DFT results

Crystal; Symmetry; Theory; Computed band gap, with any spin-orbit shift, less the depth of the self-trapped electron's level [eV]
CaNb2O6; Pnma; derived from HSE06, and from the study of self-trapping (r2SCAN, with the carrier's self-interaction removed), with any spin-orbit correction; 3.90
scheelite-type barium tungstate; -; derived from HSE06, and from the study of self-trapping (r2SCAN, with the carrier's self-interaction removed), with any spin-orbit correction; 3.87
rhombohedral LiSr3TaO6; R-3c, rhombohedral; derived from HSE06, and from the study of self-trapping (r2SCAN, with the carrier's self-interaction removed), with any spin-orbit correction; 4.20